Computed values

compound	symmetry	case	measured	method	remark	result
tin(II) tetrafluoroborate	No. 12	-	-	r2SCAN+rVV10	-	distance to the next valence band 1.46 eV
Fe₃Co₂	No. 123	-	-	DFT-HSE06	-	computed band gap 0.00 eV
C₁₂H₁₈N₂Zn	No. 2	-	-	r2SCAN+rVV10	-	mean electron effective mass 7.60 m_e
wurtsalt ZnZrN₂	-	-	-	a fit to the RPA's screening (on r2SCAN's bands)	-	inverse range of the screening 1.43 Å⁻¹
GaAs/AlGaAs (Al content 62.5%) heterojunction, (001) orientation, at the in-plane lattice constant of Al₀.₆₂₅Ga₀.₃₇₅As	-	-	-	HSE06 + spin-orbit coupling	-	electron barrier from the first layer into the second 0.313 eV; hole barrier from the first layer into the second 0.373 eV; computed first layer's gap 1.283 eV; computed second layer's gap 1.969 eV
VSn2S4Se2	C2/m	sheet, 2 layers	-	r2SCAN+D3(BJ)	-	cleavage energy 0.31 J/m2
CdI₂/In2Se3-oct bilayer	-	-	-	HSE06 with r2SCAN's spin-orbit shift	-	computed lower sheet's gap 1.50 eV; computed upper sheet's gap 3.12 eV
Na₄RaP₂	No. 166	-	-	DFT-HSE06	-	lowest optical phonon at the zone centre (negative if imaginary) 57.14 cm⁻¹
CaGaSbO₅	No. 15	hole-type charge carriers	-	r2SCAN + spin-orbit coupling	-	Seebeck coefficient at 300 K (doping 1e+18 per cm³) 668 μV/K; Seebeck coefficient at 300 K (doping 1e+19 per cm³) 470 μV/K; Seebeck coefficient at 300 K (doping 1e+20 per cm³) 277 μV/K; Seebeck coefficient at 300 K (doping 1e+21 per cm³) 120 μV/K
TiVNi₆	No. 187	-	-	DFT-r2SCAN	metallic, and in good metals electrons carry most of the heat	bulk over shear modulus 2.28; longitudinal sound speed 6.49 km/s; transverse sound speed 3.41 km/s; mean sound speed 3.82 km/s; Debye temperature 509 K; minimum lattice thermal conductivity 1.5 W/(m K)
VWP₂	No. 26	-	-	DFT-PBEsol	-	density of states within about 0.2 eV of the Fermi level 0.579 states/eV per atom; shear modulus (Hill average) 132.8 GPa; Young's modulus (Hill average) 327.6 GPa; Poisson's ratio (Hill average) 0.233; longitudinal speed of sound in a polycrystal 6.490 km/s; transverse speed of sound in a polycrystal 3.827 km/s
Nd₃AlS₆	No. 36	-	-	r2SCAN+rVV10	-	volume 24.6 Å³/atom
LaScPd₂	No. 123	-	-	DFT-r2SCAN	metallic, and in good metals electrons carry most of the heat	bulk over shear modulus 4.10; longitudinal sound speed 3.92 km/s; transverse sound speed 1.68 km/s; mean sound speed 1.90 km/s; Debye temperature 205 K; minimum lattice thermal conductivity 0.53 W/(m K)
BaBiO(AsO₄)	No. 2	hole-type charge carriers	-	r2SCAN + spin-orbit coupling	-	Seebeck coefficient at 600 K (doping 1e+18 per cm³) 724 μV/K; Seebeck coefficient at 600 K (doping 1e+19 per cm³) 525 μV/K; Seebeck coefficient at 600 K (doping 1e+20 per cm³) 328 μV/K; Seebeck coefficient at 600 K (doping 1e+21 per cm³) 140 μV/K
Na(110) bonded to V-terminated V₃Si(111)	-	-	-	r2SCAN+rVV10	-	work of separation 1.33 J/m²; work of adhesion (at most twice the metal's surface energy) 0.53 J/m²; contact angle 0 degrees; spacing 2.40 Å
α-Al2O3	R-3c	C on Al's site next to a vacancy of O	-	DFT-HSE06	C_Al–v_O(-2) can rearrange into a lower defect; C_Al–v_O can rearrange into a lower defect; the host may rearrange around C_Al(-2)	binding energy (positive if they attract) (C_Al(-2) + v_O(0) → C_Al–v_O(-2)) 2.14 eV
Sc₃RuC₄/3C-SiC(100) Schottky junction	-	-	-	r2SCAN with HSE06 band edges	this method failed its lab check	electron barrier 0.13 eV; hole barrier 2.09 eV
Y₂HfInN	No. 123	-	-	DFT-r2SCAN	-	site moments (Y) 0.04 μB; site moments (Hf) 0.17 μB; site moments (In) -0.04 μB
Ag₂MnGeS₄	No. 82	300 K	-	DFT-r2SCAN	-	median free path (heat carriers) 8.8 nm; median speed (heat carriers) 1.4 km/s; median lifetime (heat carriers) 4.9 ps
Ti₄Mn₃Cu	No. 123	-	-	DFT-r2SCAN	-	density 6.32 g/cm³
Rb₂CsKAg₄S₄	No. 12	ε_biax = -1% in the (100) plane	-	DFT-r2SCAN	without LO-TO splitting	highest zone-center phonon frequency 284 cm-1
CsCrP₂S₇	No. 5	-	-	DFT-r2SCAN	-	isochoric specific heat at 298 K 0.497 J/(g K)
Cs3SI	P4/nmm	-	-	DFT-r2SCAN	-	net magnetic moment 0.00 μB/atom
a-Ge–Ti–Nb–Hf–O (13.6 at.% Ge, 8.7 at.% Ti, 6.1 at.% Nb, 3.9 at.% Hf and 67.7 at.% O)	-	-	-	DFT-r2SCAN	a learned potential made the glass	static dielectric constant 13.0
KU2Se6	Immm	-	-	r2SCAN+rVV10	-	unscreened plasma energy of free electrons 3.64 eV; least unscreened plasma energy over polarisations 0.15 eV; lowest plasmon 15.50 eV; sunlight absorbed by an opaque piece 62 %; width of hyperbolic range 1.33 eV
Ba₂SrIrS₆	No. 225	-	-	DFT-r2SCAN	-	density 4.722 g/cm³; mean distance to the nearest neighbour 2.628 Å; lattice constant a 10.17 Å; mean distance from the S site to its first shell of neighbours 2.333 Å
Sc₄NiRu₂Zn	No. 166	Ru-99 Mossbauer data	-	DFT-r2SCAN	-	isomer shift against Ru metal (Ru) 0.11 mm/s; quadrupole coupling (Ru) -0.08 mm/s; field gradient Vzz (Ru) -1.06 ×10²¹ V/m²; field gradient's asymmetry (Ru) 0.00
SrAu9Zn3	C2/m	-	-	DFT-r2SCAN	-	interband ε2 (0.5 eV) 102; interband ε2 (0.75 eV) 59; interband ε2 (1 eV) 41; interband ε2 (1.25 eV) 31; interband ε2 (1.5 eV) 24; interband ε2 (2 eV) 13
Ca₂AuGe₂	No. 12	-	-	DFT-r2SCAN	-	computed band gap with spin-orbit coupling 0.00 eV
CrVP₂O₈F₂	No. 2	-	-	MGGAC	-	largest spin moment on one atom 2.814 μB
BaSrNiCu	No. 160	-	-	r2SCAN+rVV10	-	energy above hull 40 meV/atom; cohesive energy 3.29 eV/atom; density 4.60 g/cm³
1T-SnSe2	P-3m1	+4.5% shear strain between [11-20] and [1-100]	unstrained SnSe2 (CdI2 type, P-3m1): smallest direct gap = 1.97 eV (single crystal, 77 K, allowed direct transitions, optical absorption edge)	DFT (LDA)	-	computed smallest direct gap 1.038 eV